Simulation summary

monoclinic Hf2TiSe6 in C2/m was studied in r²SCAN+D3(BJ), where its volume of the unit cell equals 435.1 Å³ and its number of atoms in the cell equals 18. Tm2H4Se in R-3m was studied in DFT-r2SCAN, where its volume of the unit cell (hexagonal axes, Z = 3) equals 247.8 Å³ and its volume per atom equals 11.80 Å³.